Formula, Space group, System, Functional, Remark, Result, experiment
Ca2Ni3Ge2, Pmma, -, r2SCAN meta-GGA, -, B0 84 GPa, -
C2/m NbTe2(20-1) on P-6m2 TaN(11-20), -, -, r²SCAN+rVV10, -, work of separation (WoS) 1.56 J m⁻²; shortest interatomic distance across the interface 2.74 Å; contact potential difference (CPD) 0.28 eV, -
Sc2O2S, P-3m1, -, HSE06 hybrid DFT, doubtful: it includes the strain energy of another functional's geometry, formation energy from the elements -3.26 eV atom⁻¹, "Sc2O2S (hexagonal, P63/mmc): formation enthalpy -1828 kJ/mol (298 K)"
Na2Se2, P6_3/mmc, p-type carriers, HSE06 with spin–orbit coupling, -, "Seebeck coefficient (1e+18 cm⁻³ doping, 300 K) 476 μV/K; Seebeck coefficient (1e+19 cm⁻³ doping, 300 K) 286 μV/K; Seebeck coefficient (1e+20 cm⁻³ doping, 300 K) 149 μV/K; Seebeck coefficient (1e+21 cm⁻³ doping, 300 K) 87 μV/K", -